* CaIrO3 [P6322], (10-10) surface, ending in Ca over 2 O: r2SCAN E$_{surf}$ 0.8 J m⁻²
* ordered Ge$_{0.5}$Si$_{0.5}$C (1 0 0) [Ama2], 7.9 Å thick: PET-OMAD-S (machine-learned potential) E$_{surf}$ 0.4 J m⁻²